BaZn4Sn12 (Im-3); DFT (r2SCAN); theoretical energy band gap: 0.00 eV
Zr2TiRh2In3 (Amm2); DFT (r2SCAN); average net Bader charge per Zr atom: 1.50 e; average net Bader charge per Ti atom: 1.38 e; average net Bader charge per Rh atom: -1.60 e; average net Bader charge per In atom: -0.40 e